Calculated properties

- LiNO2 (space group Imm2): r²SCAN cell volume V 79.46 Å³, number of formula units Z 2, volume per atom 9.932 Å³
- TiAl9 (space group Cmmm): r²SCAN unit cell volume 316.2 Å³, number of formula units Z 2
- SrNi2As2 (space group I4/mmm): PBEsol unit cell volume (10 atoms) 171.3 Å³
- Ta4WV (space group P4/mmm): HSE06 cell volume V 101.4 Å³, number of formula units Z 1, volume per atom 16.91 Å³
- WP (space group I4_1md): HSE06 unit-cell volume 114.3 Å³, number of atoms in the cell 8, volume per atom 14.29 Å³
- Sr2TiNbO6 (space group P4/mmm): PBE unit-cell volume (Z = 1) 129.8 Å³
- VNiAs2 (space group Pnma): r²SCAN unit-cell volume (Z = 4) 225.3 Å³
- LaCaAuAg (space group F-43m): PET-OMat-S (machine-learned potential) conventional cell volume 417.4 Å³, number of formula units Z 4, volume per atom 26.09 Å³
- NaAg3Se2 (space group P-3m1): r²SCAN volume of the unit cell 165.3 Å³, number of atoms in the cell 6, volume per atom 27.55 Å³
- AgInTe2 (space group P-4m2): PBEsol unit cell volume (4 atoms) 132.0 Å³, volume per atom 33.01 Å³
- B4NAs2Bi (space group I-4): SevenNet-l3i5 (machine-learned potential) volume of the conventional unit cell 219.7 Å³, number of formula units Z 2
- Sc2MnCuC (space group P4/mmm): PET-OMat-S (machine-learned potential) (remark: not the ground state) cell volume V 75.54 Å³, number of atoms in the cell 5